Computed values

Hf2Cu3Ag (space group P4mm) | r2SCAN | magnetic moment per atom 0.11 μB per atom
RuO2 (space group P42/mnm) | PBE+D3 | magnetic moment per atom 0.00 μB per atom
Na2YMnO4 (space group C2/c) | r²SCAN+U | magnetic moment per atom 0.00 μB per atom
Sc2CO (space group R-3m) | r2SCAN | magnetic moment per atom 0.00 μB per atom